Within DFT (r2SCAN), La₁₂Rh₆Bi intermetallic in Im3̄ is found to have a plasma frequency anisotropy ω_p,mid/ω_p,max along the principal axes of 1, a solar-weighted absorptance of a planar surface of 43 %, a visible light transmittance of a film 10 nm thick of 30 %, a plasmonic figure of merit −ε′/ε″ at 633 nm of 0.15, a reflectance (633 nm) of 54 % and a reflectance contrast between polarisations at 633 nm of 0 points.